Calculated properties

| crystal | space group | system | method | remark | result |
|---|---|---|---|---|---|
| Cs₂MgCd₂Te₄ | Ibam, No. 72 | Na-for-Cd substitution | r2SCAN+rVV10, against HSE06's band edges | - | depth of the donor charge transition level from the CBM 2.28 eV; E_A − E_V of the dopant 0.52 eV; trap depth of the deepest defect level, relative to the nearest band edge 0.52 eV |
| InAlP₂ | P4̄m2, No. 115 | Pt-for-Al substitution | r2SCAN, against HSE06's band edges | - | depth of the donor charge transition level from the CBM 1.74 eV; acceptor ionisation energy (E_A − E_V) 1.01 eV; trap depth of the deepest defect level, relative to the nearest band edge 1.01 eV |
| Ca₃SnTe₄ | I4/mmm, No. 139 | H interstitial | r2SCAN+rVV10, against HSE06's band edges | - | depth of the donor charge transition level from the CBM 0.79 eV; acceptor ionisation energy (E_A − E_V) 0.38 eV; trap depth of the deepest defect level, relative to the nearest band edge 0.38 eV; E_f(H_i⁺, E_F = E_VBM) 1.60 eV |
| TiS3 | P21/m | interstitial Ag | a hydrogen-like model (on r2SCAN+rVV10's band mass) | a hydrogen-like estimate | depth of the donor charge transition level from the CBM 0.09 eV; trap depth of the deepest defect level, relative to the nearest band edge 0.09 eV |
| Mg2GeSiN4 | Pmn21 | Cr on Si's site | r2SCAN, against HSE06's band edges | - | depth of the donor charge transition level from the CBM 2.20 eV; acceptor ionisation energy (E_A − E_V) 3.57 eV; trap depth of the deepest defect level, relative to the nearest band edge 1.77 eV |
| AuO | C2/m | interstitial Li | a hydrogen-like model (on r2SCAN+rVV10's band mass) | a hydrogen-like estimate | depth of the donor charge transition level from the CBM 0.12 eV; trap depth of the deepest defect level, relative to the nearest band edge 0.12 eV |
| HgMoTe₂ | P6₃/mmc, No. 194 | H interstitial | r2SCAN+rVV10, against HSE06's band edges | - | depth of the donor charge transition level from the CBM 0.23 eV; acceptor ionisation energy (E_A − E_V) 1.35 eV; trap depth of the deepest defect level, relative to the nearest band edge 0.23 eV; E_f(H_i⁺, E_F = E_VBM) 0.33 eV |
| ZrO₂ | P4₂/nmc, No. 137 | Cu interstitial | r2SCAN, against HSE06's band edges | - | depth of the donor charge transition level from the CBM 0.68 eV; acceptor ionisation energy (E_A − E_V) 5.03 eV; trap depth of the deepest defect level, relative to the nearest band edge 2.19 eV |
| YSc3O6 | P21/m | interstitial Li | a hydrogen-like model (on r2SCAN's band mass) | a hydrogen-like estimate | depth of the donor charge transition level from the CBM 0.04 eV; trap depth of the deepest defect level, relative to the nearest band edge 0.04 eV |